formula; symmetry; method; result
Mo2Ni; Fm-3m; EAM (force field); "unit cell volume 205.9 Å³; number of atoms in the cell 12"
Cs3TlCd2Br8; P-3m1, No. 164; r2SCAN+rVV10; unit cell volume (Z = 1) 565.2 Å³
strontium metasilicate; R-3, No. 148; rigid-ion Morse (force field); "unit cell volume (hexagonal axes) 367.0 Å³; number of atoms in the cell 30"
Ba2Zr9C6Bi4; R-3, No. 148; r2SCAN; unit cell volume (hexagonal axes, 63 atoms) 1351 Å³
Lu4ScAl5; P4/mmm, No. 123; PBEsol; "unit cell volume 204.7 Å³; number of formula units Z 1"
MgSiO3; C2/m; rigid-ion Morse (force field); "unit cell volume 203.0 Å³; number of formula units Z 4"
LaZrO2N; P212121; HSE06+D3; "unit cell volume 273.0 Å³; number of atoms in the cell 20"
La2Pd2S5; P42/m, No. 84; r2SCAN+rVV10; "unit cell volume 398.2 Å³; number of atoms in the cell 18; volume per atom 22.12 Å³"
Mg2TeSe; P3m1; r2SCAN+rVV10; unit cell volume (4 atoms) 118.2 Å³
NaV3O7; Pmmn, No. 59; r2SCAN+U; unit cell volume (Z = 2) 275.9 Å³
CdSnS2; P3m1, No. 156; CHGNet 0.3.0 (machine-learned potential); "unit cell volume 230.1 Å³; number of formula units Z 2"
TiNbC; P3m1; r2SCAN+rVV10; "unit cell volume 40.50 Å³; number of atoms in the cell 3"
ZrAu3; Pmmn; r2SCAN; "unit cell volume 146.1 Å³; number of formula units Z 2"
Al4TeSeS2; Pm, No. 6; PBE; "unit cell volume 216.7 Å³; number of atoms in the cell 8"
HfTiSi2O8; C222, No. 21; r2SCAN+D3(BJ)-ATM; "unit cell volume 253.6 Å³; number of atoms in the cell 24"
TaCuPtPd; I-4m2; PBEsol; "unit cell volume (8 atoms) 115.9 Å³; volume per atom 14.49 Å³"
InAl5P2As4; Pmm2, No. 25; GFN1-xTB (tight binding); "unit cell volume 266.8 Å³; number of atoms in the cell 12"
Ga2PAs; Pca21, No. 29; HSE06; "unit cell volume 317.9 Å³; number of formula units Z 4"
MnAu3Sn4; P63mc, No. 186; r2SCAN; "unit cell volume 370.7 Å³; number of formula units Z 2"
Ag3IBr3Cl; C2/m, No. 12; r2SCAN+rVV10; "unit cell volume 846.7 Å³; number of formula units Z 4"
MgIn2P2; P63/mmc, No. 194; PBEsol+D3(BJ); "unit cell volume 215.2 Å³; number of atoms in the cell 10"
NbWRhCu; Pmm2, No. 25; r2SCAN+SOC; "unit cell volume (Z = 1) 58.66 Å³; volume per atom 14.67 Å³"
AcRh2Ge2; I4/mmm, No. 139; r2SCAN; unit cell volume (Z = 2) 197.9 Å³
Mg2Zn5Se7; R3m, No. 160; r2SCAN; unit cell volume (hexagonal axes, Z = 3) 996.1 Å³
Sr3Ca3Si10; C2; PET-OMat-S (machine-learned potential); "unit cell volume 738.8 Å³; number of formula units Z 2; volume per atom 23.09 Å³"
WMoO6; P4212, No. 90; SevenNet-0 (machine-learned potential); "unit cell volume 229.2 Å³; number of atoms in the cell 16"
BiInSe2Te; R-3m, No. 166; r2SCAN+D3(BJ); unit cell volume (hexagonal axes, Z = 6) 872.1 Å³
ZrPdGe; P-62m, No. 189; HSE03; unit cell volume (9 atoms) 154.3 Å³
ScBN2; Pmmn; SevenNet-l3i5 (machine-learned potential); unit cell volume (8 atoms) 79.30 Å³
Na2V3Br8; R-3m, No. 166; r2SCAN+U+rVV10; unit cell volume (hexagonal axes, 39 atoms) 1051 Å³
Ga3BN3As; P3m1, No. 156; PBEsol; "unit cell volume 100.4 Å³; number of formula units Z 1; volume per atom 12.55 Å³"
full-Heusler FeCo2Ge; -; r2SCAN; unit cell volume (16 atoms) 185.6 Å³